Formula & Symmetry & Case & Theory & Result \\
\hline
Co3N & P6322 & -1.5% biaxial strain in the (11-20) plane & PET-OMat-S (machine-learned potential) & volume 9.5 Å³ per atom \\
Be$_{2}$SeS & Pmc2$_{1}$, #26 & - & HSE06 hybrid DFT & theoretical least direct gap 3.89 eV; density 3.43 g/cm³; energy above competing phases 21 meV/atom \\
PbCs$_{4}$O$_{4}$ & P2$_{1}$/c, #14 & - & HSE06 hybrid DFT & theoretical least direct gap 3.27 eV; theoretical band gap with spin-orbit coupling 3.28 eV; theoretical least direct gap with spin-orbit coupling 3.28 eV \\
film of hexagonal MoS$_{2}$(0001) on CdTe(111)A, lattice match 2 & - & - & r²SCAN+rVV10 with HSE06 band edges & valence offset (film less substrate) -0.608 eV; conduction offset (film less substrate) -0.453 eV \\